Calculated properties

At the LAK level, vacancy-ordered double perovskite Rb₂SnBr₆ (space group Fm3̄m) shows a unit cell volume of 1227 Å³ and a number of atoms in the cell of 36.

At the r²SCAN+rVV10 level, La3Bi7 (space group Cmmm) shows a unit cell volume (Z = 2) of 628.6 Å³.

According to r²SCAN, triclinic Al3 As1 Ca12 Ga8 N36 Si12 (space group P1) has a unit cell volume (72 atoms) of 866.2 Å³.

At the r²SCAN+D3(BJ)-ATM level, triclinic Cd1 Ge2 O5 (space group P1̄) shows a unit cell volume of 178.4 Å³ and a number of formula units Z of 2.

At the r²SCAN level, CeCuPH (space group P-3m1) shows a unit cell volume of 122.0 Å³, a number of formula units Z of 2 and a volume per atom of 15.25 Å³.

According to SevenNet-0 (machine-learned potential), ScFeO3 (space group R-3) has a unit cell volume (hexagonal axes, Z = 6) of 338.3 Å³.

At the PBEsol level, Cd3PbSSeTe2 (space group Fmmm) shows a unit cell volume (Z = 8) of 1637 Å³.

According to HSE06, CsAcTe2 (space group R-3m) has a unit cell volume (hexagonal axes, Z = 3) of 557.2 Å³ and a volume per atom of 46.43 Å³.